DFT results

Within PBEsol, MoTi2N3 (space group I4/mmm) is found to have a computed band gap E_g of 0.00 eV.

Within r2SCAN+rVV10, Cs2LiYI6 (space group Fm-3m) is found to have a volume of 41.7 Å^3/atom.

RuIrCuPt (space group P4mm, No. 99) was studied in PBEsol, where its volume equals 13.5 Å^3/atom.

KLiTaNbO6 (space group C2, No. 5) was studied in PBEsol, where its heat of formation equals -2.65 eV/atom.

Y substituting for Sr in Sr2CuO3 (space group Immm, No. 71) (10% Y-doped) was studied in PBEsol, where its DOS near E_F (about ±0.4 eV) equals 0.168 states/eV per atom.

CaCN2 (space group R-3m, No. 166) ((0001) in-plane biaxial strain of +1.6%, no out-of-plane cell relaxation) was studied in GLLB-SC, where its m_h* (harmonic average over directions) equals 1.154 m_e.

Within LDA, wurtzite CdS (under 3 GPa pressure) is found to have a computed minimum direct band gap of 1.099 eV. As measured, CdS (P63mc) at ambient pressure has a band gap of 2.45 eV (298 K).

YOCl (space group R-3m, No. 166) was studied in vdW-DF3-opt2, where its theoretical density equals 4.08 g/cm3 and its E_hull (compound itself excluded from the hull) equals -110 meV atom⁻¹.

Within HSE06, Bi2Ir3AsS3 (space group C2, No. 5) is found to have a computed lowest direct bandgap of 1.36 eV.

LiBa3CoVO8 (space group P3m1) (transition: Néel) was studied in r2SCAN fit to orders, where its paramagnetic Curie temperature θ_p by total-energy mapping of magnetic orders equals -110 K.

Within PBEsol, MgZnSe2 (space group P3m1) is found to have a computed minimum direct band gap of 1.571 eV.

Within r2SCAN, Na2CoInH6 (space group Fm-3m) is found to have a magnetic moment of 0.00 μB per atom.